Calculated properties

- GdGe2Ir9 (space group I41/amd, no. 141): PBE+U volume of the conventional unit cell 775.7 Å³, number of formula units Z 4
- GaTa (space group Cmmm, no. 65): DFT-r2SCAN volume of the conventional unit cell 65.84 Å³, number of atoms in the cell 4, volume per atom 16.46 Å³
- LaScY (space group I4mm, no. 107): DFT-r2SCAN volume of the conventional unit cell 192.4 Å³, number of atoms in the cell 6
- Al3Rh (space group P-6m2, no. 187): DFT (LDA) volume of the conventional unit cell 59.46 Å³, number of formula units Z 1